Calculated properties

intermetallic Al<sub>2</sub>Mo (space group P4/mmm) by DFT (PBEsol) => cell volume V (3 atoms) 56.20 Å³